Simulation summary

* EuYbHg2Bi4 (space group I4mm): r2SCAN+rVV10 number of 5d electrons per mercury atom in filled states 9.9, normalized first moment of the occupied Hg 5d projected density of states about EF -7.63 eV, number of 6s electrons per bismuth atom in filled states 1.8, normalized first moment of the occupied Bi 6s projected density of states about EF -10.99 eV, number of 6p electrons per bismuth atom in filled states 3.3, normalized first moment of the occupied Bi 6p projected density of states about EF -2.74 eV
* Y4Ga2Ge5 (space group P2/m): r²SCAN g(EF) 0.25 per eV per atom
* CsLiThO3 (space group Cmcm): HSE theoretical energy gap 5.3 eV
* CsIO3 (space group R3m): r²SCAN largest electro-optic tensor element rij 4.65 pm/V, largest product of the cubed refractive index and the Pockels coefficient 25.8 pm/V, largest n³r divided by the dielectric constant along the field 4.19 pm/V
* cubic La(110)/Sr3SiO(100) junction: r2SCAN+rVV10 (remark: this method failed a lab check: work of separation) work of interfacial separation 1.06 J/m²
* Y6MoO12 (space group R-3), Mo self-interstitial: r2SCAN with HSE06 band edges (remark: further charges may be stable) number of unpaired electrons in the +6 charge state 0.00, number of unpaired electrons in the +5 charge state 1, number of unpaired electrons in the +4 charge state 0.00, number of unpaired electrons in the +3 charge state 1, number of unpaired electrons in the +2 charge state 0.00
* CsYIn2I5Br (space group P1): GGA-PBEsol average volume per atom 45 Å^3/atom
* Sr2ZnTe2F2 (space group P-4m2), holes: HSE06+SOC maximum power factor per unit relaxation time (PF/τ) at room temperature 27 ×10¹⁰ W/(m K² s), maximum power factor per unit relaxation time (PF/τ) at 600 K 49 ×10¹⁰ W/(m K² s), maximum power factor per unit relaxation time (PF/τ) at 900 K 65 ×10¹⁰ W/(m K² s)
* LaMnPb (space group P4/nmm): PBEsol+DMFT (remark: not the ground state) largest persistent d-electron local moment in the paramagnet 3.658 Bohr magnetons, largest instantaneous d-electron local moment 3.772 Bohr magnetons
* Co3Ni2 (space group P4/mmm): r²SCAN average volume per atom 11 Å^3/atom
* Ni3InSnS2 (space group R-3m): r²SCAN ρλ figure of merit along the worst transport axis 20.6 ×10⁻¹⁶ Ω m², transport spin polarisation 13 %
* BaCuO2(O2) (space group P-1), T/K = 300: r²SCAN lattice thermal conductivity 2.7 W/(m·K), lattice thermal conductivity κ_pure of isotopically pure material 2.7 W/(m·K), phonon thermal conductivity for a grain size of 100 nm 2.0 W/(m·K), lattice thermal diffusivity 1.2 mm²/s, volumetric heat capacity at constant volume 2.20 MJ/(m³ K)
* Ba2RuCuGa6 (space group R-3m): r²SCAN unscreened Drude plasma frequency ħω_p 2.68 eV, minimum Drude plasma frequency over polarization directions 2.44 eV, first (lowest) plasmon energy 12.00 eV, fraction of incident sunlight absorbed by an opaque specimen 42 %, daylight transmittance of a 10 nm film 23 %, hyperbolic spectral bandwidth Δ(ħω) 0.00 eV
* CdZnTeSe (space group Cc): r2SCAN+rVV10 square root of the per-axis mean-square displacement (MSD) of Cd at 298 K 0.139 Å, square root of the per-axis mean-square displacement (MSD) of Zn at 298 K 0.129 Å, square root of the per-axis mean-square displacement (MSD) of Te at 298 K 0.115 Å, square root of the per-axis mean-square displacement (MSD) of Se at 298 K 0.114 Å
* SrCa3Cu2O6 (space group Cm): r2SCAN and HSE06 largest longitudinal piezoelectric stress constant 0.14 C/m², max. longitudinal piezo coefficient d 0.8 pC/N, largest shear piezoelectric modulus d 2.0 pC/N, hydrostatic d coefficient magnitude 0.1 pC/N, largest longitudinal piezoelectric voltage constant 7.4 mV m/N, highest electromechanical coupling constant K² (thickness mode) 0.1 %
* Ca2MgScS4 (space group P2/m): r²SCAN Ca-3d N(EF) per eV per Ca atom 0.28, Sc-3d N(EF) per eV per Sc atom 1.41, S-3p N(EF) per eV per S atom 0.033
* O-terminated diamond(110) with a Co overlayer: r2SCAN with HSE06 band edges (remark: this method failed its lab check) φBn 3.84 eV, φBp 1.46 eV
* Sn4SSeTe2 (space group R-3m): HSE theoretical energy gap 0.0 eV
* Li2LaAlO4 (space group I-42m): r2SCAN shifted to the HSE06 gap absorption threshold for vertical transitions at α = 1 μm⁻¹ 6.69 eV, theoretical absorption onset energy minus bandgap 0.13 eV, absorption threshold for vertical transitions at α = 10 μm⁻¹ 6.97 eV, α_dir(589 nm) 0.00 per μm, ideal solar cell efficiency for a 0.5 μm thick absorber with direct absorption only 0.0 %
* YNb2O6 (space group C2/m): r²SCAN avg. Bader vol. (Y) 12.9 Å³, avg. Bader vol. (Nb) 10.1 Å³, avg. Bader vol. (O) 14.9 Å³
* Mn3PS8 (space group R-3m), T/K = 300: r2SCAN+rVV10 ω at 50% κph accumulation 85 1/cm, ω at 90% κph accumulation 189 1/cm
* SrHg2O2Cl2 (space group P2_1/c): r²SCAN electric field gradient Vzz at Sr 4.17 ×10²¹ V/m², asymmetry parameter of the electric field gradient at Sr 0.99, unsigned quadrupole coupling constant (QCC) of Sr 30.7 MHz, highest NQR transition frequency for Sr 4.69 MHz
* CuMgSbSe3 (space group P2_1/m): r²SCAN electric field gradient Vzz at Cu 9.31 ×10²¹ V/m², asymmetry parameter of the electric field gradient at Cu 0.30, unsigned quadrupole coupling constant (QCC) of Cu 49.5 MHz, highest NQR transition frequency for Cu 25.1 MHz, electric field gradient Vzz at Mg -2.38 ×10²¹ V/m², asymmetry parameter of the electric field gradient at Mg 0.09
* RhCu8 (space group I4/mmm): r²SCAN elastic constant C11 282 GPa, elastic constant C12 90.6 GPa, elastic constant C13 153 GPa, elastic constant C33 213 GPa, elastic constant C44 86.5 GPa, elastic constant C66 23.7 GPa